Simulation summary

compound; space group; system; method; Seebeck coefficient S at T = 600 K and doping concentration 1e+18 cm⁻³ [uV/K]; Seebeck coefficient S at T = 600 K and doping concentration 1e+19 cm⁻³ [uV/K]; Seebeck coefficient S at T = 600 K and doping concentration 1e+20 cm⁻³ [uV/K]; Seebeck coefficient S at T = 600 K and doping concentration 1e+21 cm⁻³ [uV/K]
As1 Nb1 Ni1; Pnma; negative charge carriers (e⁻); HSE06+SOC; 9; 9; 1; -54